First-principles data

C<sub>19</sub>H<sub>15</sub>ClN<sub>2</sub>O in P-1, no. 2 by r2SCAN+rVV10 => unit cell volume 730.4 Å³, number of formula units Z 2, volume per atom 9.610 Å³
Ce2CuRh5B2 in I4/mmm by GGA-PBEsol => cell volume V 291.4 Å³, number of formula units Z 2
U<sub>4</sub>Ru<sub>7</sub>Si<sub>6</sub> in Im-3m, no. 229 by GGA-PBE => unit cell volume 547.7 Å³, number of formula units Z 2
rocksalt magnesium sulfide in Fm-3m, no. 225 by PET-MAD-S 1.6 (machine-learned potential) => cell volume (8 atoms) 141.2 Å³, volume per atom 17.65 Å³
Ba<sub>2</sub>BiPbO<sub>6</sub> in C2/m, no. 12 by LDA => conventional cell volume (20 atoms) 310.6 Å³
Al<sub>2</sub>CrN<sub>3</sub> in C2/m, no. 12 by PBE0 => unit cell volume 101.4 Å³, number of atoms in the cell 12
MgTi<sub>2</sub>O<sub>4</sub> in Cmcm, no. 63 by r²SCAN => cell volume (28 atoms) 273.0 Å³, volume per atom 9.750 Å³
TiBeGe in P4/nmm, no. 129 by r²SCAN => cell volume 79.98 Å³, number of formula units Z 2